{"formula": "TiO2(112) (I4_1/amd)/spinel MgIn2S4(100) heterostructure", "xc": "r²SCAN+rVV10 with HSE06 band edges", "valence band offset Ev(TiO2) − Ev(MgIn2S4) [eV]": -1.28, "conduction band offset Ec(TiO2) − Ec(MgIn2S4) [eV]": -0.414}
{"formula": "cubic LiCl(100)/A-type Nd2O3(01-11) heterostructure", "xc": "r²SCAN+rVV10 with HSE06 band edges", "remark": "4f levels left out", "valence band offset Ev(LiCl) − Ev(Nd2O3) [eV]": -1.66, "conduction band offset Ec(LiCl) − Ec(Nd2O3) [eV]": 0.959}
{"formula": "cubic NaCl(100)/cubic AgBr(100) heterostructure", "xc": "r²SCAN+rVV10 with HSE06 band edges", "valence band offset Ev(NaCl) − Ev(AgBr) [eV]": -2.25, "conduction band offset Ec(NaCl) − Ec(AgBr) [eV]": 2.49}
{"formula": "rhombohedral AlF3(10-14)/cubic AlP(110) heterostructure", "xc": "r²SCAN+rVV10 with HSE06 band edges", "valence band offset Ev(AlF3) − Ev(AlP) [eV]": -6.65, "conduction band offset Ec(AlF3) − Ec(AlP) [eV]": 1.83}
{"formula": "I-42d ZnSnAs2(110) on P63/mmc WS2(0001)", "xc": "r²SCAN+rVV10 with HSE06 band edges", "valence band offset Ev(ZnSnAs2) − Ev(WS2) [eV]": 0.32, "conduction band offset Ec(ZnSnAs2) − Ec(WS2) [eV]": -0.54}
{"formula": "P-4m2 HgCdTe2(100) [zincblende (110)] on F-43m GaN(110), fit 2", "xc": "r²SCAN+rVV10 with HSE06 band edges", "valence band offset Ev(HgCdTe2) − Ev(GaN) [eV]": 1.25, "conduction band offset Ec(HgCdTe2) − Ec(GaN) [eV]": -1.32}
{"formula": "monoclinic HgCdO2(010)/chalcopyrite-type CuPN2(110) heterostructure", "xc": "r²SCAN+rVV10 with HSE06 band edges", "valence band offset Ev(HgCdO2) − Ev(CuPN2) [eV]": -0.780, "conduction band offset Ec(HgCdO2) − Ec(CuPN2) [eV]": -2.22}
{"formula": "trigonal PtS2(0001)/cubic KCl(100) heterostructure", "xc": "r²SCAN+rVV10 with HSE06 band edges", "valence band offset Ev(PtS2) − Ev(KCl) [eV]": 1.44, "conduction band offset Ec(PtS2) − Ec(KCl) [eV]": -3.96}